Calculated properties

Formula & Functional & Remark & Result \\
\hline
Pd (001) in contact with Ca-terminated CaSnO$_3$ (010) & r2SCAN+rVV10 & this method failed a lab check: a work of adhesion's change between two substrates & work of separation W$_{sep}$ 1.24 J m-2; W$_{adh}$ (upper limit 2 × metal surface energy) 1.24 J m-2; equilibrium wetting angle θ$_{eq}$ 114 ° \\
Pnma Co2Si(100) on P-1 CaGe2O5(10-1) & r2SCAN+rVV10 & this method failed a lab check: work of separation & work of separation W$_{sep}$ 2.29 J m-2 \\
tetragonal MnIr (110)/tetragonal WO$_3$ (001) stack & r2SCAN+rVV10 & this method failed a lab check: work of separation & work of separation W$_{sep}$ 1.32 J m-2 \\
cubic YP (100)/X$_1$-La$_2$SiO$_5$ (10$\bar{1}$) stack & r2SCAN+rVV10 & this method failed a lab check: work of separation & work of separation W$_{sep}$ 1.08 J m-2 \\
cubic MgAu (110)/hexagonal VP (10$\bar{1}$0) stack & r2SCAN+rVV10 & - & work of separation W$_{sep}$ 1.63 J m-2; minimum distance across the interface d$_{min}$ 2.39 Å; interfacial contact potential -0.65 eV \\
cubic Ir (110)/orthorhombic GdAlO$_3$ (001) stack & r2SCAN+rVV10 & this method failed a lab check: work of separation & work of separation W$_{sep}$ 2.18 J m-2 \\
cubic CaSe (100)/cubic SrS (100) stack & r2SCAN+rVV10 & - & work of separation W$_{sep}$ 1.13 J m-2; minimum distance across the interface d$_{min}$ 2.91 Å; interfacial dipole energy 0.771 eV \\
β-KBiS$_2$ (11$\bar{2}$0)/hexagonal CdSe (10$\bar{1}$0) stack & r2SCAN+rVV10 & - & work of separation W$_{sep}$ 0.458 J m-2; minimum distance across the interface d$_{min}$ 2.56 Å; interfacial dipole energy -1.49 eV \\
cubic GaAs (111)A/SnSe (100) [Pnma] stack, fit 2 & r2SCAN+rVV10 & - & work of separation W$_{sep}$ 0.529 J m-2; minimum distance across the interface d$_{min}$ 2.67 Å; interfacial dipole energy 0.0438 eV \\
fcc Ni (111)/trigonal MgBr$_2$ (0001) stack & r2SCAN+rVV10 & this method failed a lab check: work of separation & work of separation W$_{sep}$ 0.332 J m-2 \\
rhombohedral Sr$_2$NI (0001)/cubic GaAs (111)B stack & r2SCAN+rVV10 & - & work of separation W$_{sep}$ 0.157 J m-2; minimum distance across the interface d$_{min}$ 2.87 Å; interfacial dipole energy -0.0401 eV \\
Pnma Cd2GeAs4(100) on F-43m GaP(111)B & r2SCAN+rVV10 & - & work of separation W$_{sep}$ 1.10 J m-2; minimum distance across the interface d$_{min}$ 2.34 Å; interfacial dipole energy 0.53 eV \\
B2 HoRh (100)/cubic ZrMo$_2$ (100) stack & r2SCAN+rVV10 & - & work of separation W$_{sep}$ 4.72 J m-2; minimum distance across the interface d$_{min}$ 2.47 Å; interfacial contact potential 0.587 eV \\
rock-salt PaN (110)/perovskite LaLuO$_3$ (001) stack & r2SCAN+rVV10 & this method failed a lab check: work of separation & work of separation W$_{sep}$ 1.90 J m-2 \\
cubic Ge (110)/tetragonal InGaAs$_2$ (100) [zincblende (110)] stack & r2SCAN+rVV10 & - & ideal work of separation 1.89 J m-2; closest atomic contact across the interface 2.46 Å; dipole at the interface 0.08 eV \\
hexagonal MgTe (10$\bar{1}$0)/cubic CaTe (100) stack & r2SCAN+rVV10 & - & work of separation W$_{sep}$ 0.373 J m-2; minimum distance across the interface d$_{min}$ 2.97 Å; interfacial dipole energy 1.22 eV \\